Computed values

Formula	Space group	Theory	Calculated min. direct gap [eV]	Calculated SOC-corrected band gap [eV]
monoclinic FeAg2SbO6	P2_1/c	hybrid DFT (HSE06)	1.67	1.58